{"compound": "T′-neodymium cuprate", "method": "PBEsol", "conventional cell volume (Z = 2) [Å³]": 187.7}
{"compound": "Au1 Cu1 Ni4 Sn2", "space_group": "R-3m", "method": "PBE", "conventional cell volume (hexagonal axes, Z = 3) [Å³]": 341.0, "volume per atom [Å³]": 14.21}
{"compound": "Cr1 F6 Na1 Rb2", "space_group": "Fm-3m", "method": "SevenNet-0 (machine-learned potential)", "conventional cell volume (Z = 4) [Å³]": 633.9}
{"compound": "HfCoNiSi3", "space_group": "R3m", "method": "r2SCAN", "conventional cell volume (hexagonal axes) [Å³]": 258.8, "number of formula units Z": 3}